BiInTe2 in R-3m; r²SCAN+rVV10; unit cell volume (hexagonal axes): 393.6 Å³; number of formula units Z: 3
Sr2BiNbO6 in P4/mmm; SevenNet-l3i5 (machine-learned potential); unit cell volume: 156.2 Å³; number of atoms in the cell: 10; volume per atom: 15.62 Å³
Li2PbGeS4 in I-42m; r²SCAN+rVV10; unit cell volume: 329.9 Å³; number of formula units Z: 2; volume per atom: 20.62 Å³
Sr4Ru2O9 in P321; r2SCAN; unit cell volume: 654.3 Å³; number of formula units Z: 3
cubic double perovskite strontium aluminum niobate; HSE06; unit cell volume: 469.5 Å³; number of atoms in the cell: 40; volume per atom: 11.74 Å³
Sr4Ta2O9 in P63/m; r2SCAN; unit cell volume (Z = 2): 470.7 Å³; volume per atom: 15.69 Å³
CoNi3Ag2 in P2/m; PBEsol; unit cell volume (6 atoms): 75.21 Å³
ZrNbSi2Sb2 in P4mm; HSE06; unit cell volume: 113.8 Å³; number of atoms in the cell: 6
Co4Ni3Pd in P-6m2; PBEsol; unit cell volume: 87.75 Å³; number of atoms in the cell: 8
ZnSiO3 in C2/m; PET-OMat-S (machine-learned potential); unit cell volume: 196.6 Å³; number of formula units Z: 4; volume per atom: 9.828 Å³
BaNiPdO4 in Imma; r²SCAN+U; unit cell volume: 387.2 Å³; number of formula units Z: 4
Cu6SiO8 in F-43m; PBEsol; unit cell volume: 886.5 Å³; number of formula units Z: 4
Mg3Ir2ZnSi2 in P3m1; LDA; unit cell volume: 124.2 Å³; number of formula units Z: 1
MgZnGe4O10 in C2; r2SCAN; unit cell volume: 361.2 Å³; number of atoms in the cell: 32
Ca3InN3 in Cmcm; SevenNet-l3i5 (machine-learned potential); unit cell volume (28 atoms): 486.1 Å³
In2GaSb3 in C2/m; PET-OMat-S (machine-learned potential) (remark: doubtful); unit cell volume (Z = 2): 327.8 Å³
Zr2RuSi2 in Immm; r2SCAN; unit cell volume: 167.2 Å³; number of formula units Z: 2
V3Ti in Cmmm; r2SCAN; unit cell volume: 113.9 Å³; number of formula units Z: 2
SrCa5Te6 in C2/m; r2SCAN; unit cell volume: 800.1 Å³; number of atoms in the cell: 24
HfZr2TiN2 in Pm; HSE06; unit cell volume: 88.95 Å³; number of formula units Z: 1; volume per atom: 14.82 Å³
HfTiBi in Pnma; r2SCAN; unit cell volume: 258.0 Å³; number of atoms in the cell: 12; volume per atom: 21.50 Å³
Cu2ZnBr2I2 in P1; GFN1-xTB (tight binding); unit cell volume (Z = 1): 210.5 Å³; volume per atom: 30.08 Å³
perovskite Ti3AlC; PBE; unit cell volume: 73.08 Å³; number of atoms in the cell: 5
RhPt6Ge in I4mm; r2SCAN; unit cell volume: 245.8 Å³; number of atoms in the cell: 16; volume per atom: 15.36 Å³